Calculated properties

At the r2SCAN level, KIrIO6 [P312] shows a N_v at room temperature of 8.8e+19 cm^-3, a ΔE to next VB (same spin) of 0.47 eV and an absolute energy difference between the majority- and minority-spin VBMs of 0.23 eV.